Calculated properties

Task: estimate the r2SCAN+U result for KMnCl3·2H2O in P-1.
Answer: mean Bader basin volume V_Bader of K 21.6 Å^3, mean Bader basin volume V_Bader of Mn 10.9 Å^3, mean Bader basin volume V_Bader of O 18.0 Å^3, mean Bader basin volume V_Bader of H 2.2 Å^3 and mean Bader basin volume V_Bader of Cl 32.8 Å^3

Q: What does r2SCAN meta-GGA give for RhZn4 in I4/m?
A: The real relative permittivity (n² − k²) at 633 nm is -3.3 and the imaginary permittivity ε″ at 633 nm is 21.

Q: What does r2SCAN meta-GGA give for Sr6Zn5Ga in Cmmm?
A: The interband contribution to ε_2 at 3 eV is 3.8 and the interband contribution to ε_2 at 5 eV is 5.1.

Task: estimate the DFT-LDA result for Hf3TiCN3 in P4mm.
Answer: calculated band gap 0.0 eV

Q: What does HSE06 + spin-orbit coupling give for free holes in ordered ZnSn0.5Si0.5P2 in I-4?
A: The peak relaxation-time-normalized power factor at 300 K is 17 ×10¹⁰ W/(m K² s), the peak relaxation-time-normalized power factor at 600 K is 51 ×10¹⁰ W/(m K² s) and the peak relaxation-time-normalized power factor at 900 K is 87 ×10¹⁰ W/(m K² s).

Task: estimate the r2SCAN meta-GGA result for Ba4Bi3ZnO12 in Im-3m.
Answer: G-modulus 69.8 GPa, modulus of elasticity in tension 176 GPa, Poisson's ratio 0.26, theoretical density 7.76 g cm⁻³, bulk modulus −V(∂P/∂V) 122 GPa and A^U 0.00

Q: What does r2SCAN+rVV10 with HSE06 band edges give for the magnesium titanate (01-12)/aluminum nitride (11-20) interface?
A: The VBM of MgTiO3 relative to AlN is -1.31 eV and the CBM of MgTiO3 relative to AlN is -1.69 eV.

Task: estimate the r2SCAN+U+rVV10 result for Mn2(TeO3)Br2 in P21/m.
Answer: n(Mn 3d) per atom summed over filled states 5.2, centre of gravity of the occupied Mn 3d states with respect to the top of the valence band -2.92 eV, n(O 2p) per atom summed over filled states 5.1, centre of gravity of the occupied O 2p states with respect to the top of the valence band -3.75 eV, n(Te 5s) per atom summed over filled states 1.4 and centre of gravity of the occupied Te 5s states with respect to the top of the valence band -9.01 eV